Computed values

With DFT-r2SCAN, we obtain for KLi(NO₃)₂ (R-3) a volume of the unit cell (hexagonal axes) of 375.9 Å³, a number of atoms in the cell of 30 and a volume per atom of 12.53 Å³. Calculations on chalcopyrite silver aluminum disulfide with DFT-PBEsol yield a conventional cell volume of 331.2 Å³ and a number of formula units Z of 4. Calculations on CaHg₂ (I4/mmm) with DFT-r2SCAN yield a unit cell volume of 149.8 Å³, a number of atoms in the cell of 6 and a volume per atom of 24.97 Å³. With r2SCAN+U, we obtain for Gd₃U₂O₁₀ (Cm) a cell volume (Z = 2) of 389.4 Å³.